Calculated properties

| Crystal | Space group | Case | Functional | Remark | Electronic DOS in a window of about ±0.4 eV centered on the Fermi energy [states/eV per atom] |
|---|---|---|---|---|---|
| Nb2PtSi2 | C2/m | neutral O interstitial, 30-atom cell | HSE06 | doubtful: the average over energy may be far from the value at the Fermi level itself, and can even change the other way | 0.314 |